DFT results

Crystal; Symmetry; Case; Theory; Remark; Most positive stable charge state [e]; q_min (most negative stable charge) [e]
diamond-cubic Ge; Fd-3m; S on Ge's site next to Sn on Ge's site; HSE06 hybrid DFT; shallow levels aren't counted; 2; 0